First-principles data

Formula & Space group & System & Theory & Result \\
\hline
8H-ZnS & P63mc & at 600 K & r²SCAN & ω at 50% κ$_{ph}$ accumulation 49 cm⁻¹; ω at 90% κ$_{ph}$ accumulation 109 cm⁻¹ \\
GeTe(11$\bar{2}$0) [R3m] with a BeSe(110) [F$\bar{4}$3m] overlayer & - & - & r²SCAN+rVV10 with HSE06 band edges & valence band step from GeTe to BeSe -1.49 eV; conduction band step from GeTe to BeSe 1.14 eV \\
Zr(SeO3)2 & P21/c & - & r²SCAN & Zr 4d PDOS per atom integrated over occupied states 1.8; occupied Zr 4d band center relative to the valence band maximum -3.48 eV; Se 4p PDOS per atom integrated over occupied states 2.0; occupied Se 4p band center relative to the valence band maximum -4.64 eV; O 2p PDOS per atom integrated over occupied states 4.9; occupied O 2p band center relative to the valence band maximum -2.42 eV \\
rhombohedral BaAgSeI & No. 166 & - & r²SCAN+rVV10 shifted to the HSE06 gap & calculated onset–gap separation (E$_{onset}$ − E$_{gap}$) 0.05 eV; direct absorption edge (α = 10 μm⁻¹) 3.34 eV; α at 589 nm (direct transitions only) 0.00 per μm; ideal solar conversion efficiency of a 0.5 micron thick PV cell without phonon-assisted absorption 13.0 % \\
rhombohedral Mn$_2$Co$_3$ & No. 166 & - & r²SCAN & bulk modulus B$_0$ 161 GPa \\
cubic BaRuAl$_3$ & No. 221 & - & r²SCAN & average Bader volume of Ba 27.1 Å^3; average Bader volume of Ru 42.8 Å^3; average Bader volume of Al 14.2 Å^3 \\
monoclinic LiBeN & No. 14 & N self-interstitial & r²SCAN with HSE06 band edges & zero-phonon line (ZPL) for hole capture at q = -1 2.00 eV; Franck–Condon shift for hole capture at charge -1 0.87 eV; mean energy of the phonons coupled to hole capture by a centre of charge -1 82 meV; lower bound on the Huang–Rhys factor S for hole capture in charge state -1 10.6; classical barrier for nonradiative hole capture in charge state -1 0.37 eV; peak emission energy E$_{em}$ for hole capture at charge -1 (if radiative) 1.14 eV \\
orthorhombic Sc$_7$Si$_2$Te$_2$ & No. 44 & - & r²SCAN & plasma frequency 1.25 eV; rms electron group velocity at E$_F$ 1.55 ×10⁵ m/s; ρ$_0$ × λ 54.9 ×10⁻¹⁶ Ω m²; minimum plasma frequency 1.00 eV; maximum plasma frequency 1.46 eV; ρ × λ (best axis) 45.4 ×10⁻¹⁶ Ω m² \\
rhombohedral Cs$_2$RbRhF$_6$ & No. 148 & - & DFT-LDA & G$_H$ 8.11 GPa; VRH Young's modulus 23.05 GPa; elastic stiffness coefficient c$_{11}$ 54.64 GPa; elastic stiffness coefficient c$_{12}$ 45.60 GPa; elastic stiffness coefficient c$_{13}$ 46.18 GPa; elastic stiffness coefficient c$_{33}$ 55.06 GPa \\
K4Al3Si3O12Cl & P-43n & - & r²SCAN & maximum longitudinal piezoelectric coefficient e$_{33}$* 0.01 C m⁻²; effective d$_{33}$ along the optimum direction 0.1 pC/N; largest shear piezoelectric modulus d 0.2 pC/N; magnitude of the hydrostatic piezoelectric coefficient d$_h$ 0.0 pC/N; highest longitudinal piezoelectric coefficient g 3.3 mV m/N; max. thickness-mode k² 0.0 % \\
tetragonal Ti$_2$Ni$_4$CdGa & No. 123 & Zn atom occupying a Ga lattice site, site fraction 1/4 & r²SCAN & D(E) averaged from about 0.4 eV below to about 0.4 eV above E$_F$ 0.897 states/eV per atom \\
ZnMnTi(PO4)3 & Cc & - & r²SCAN+U & average Bader volume of Zn 10.2 Å^3; average Bader volume of Mn 7.6 Å^3; average Bader volume of Ti 6.8 Å^3; average Bader volume of P 2.8 Å^3; average Bader volume of O 15.1 Å^3 \\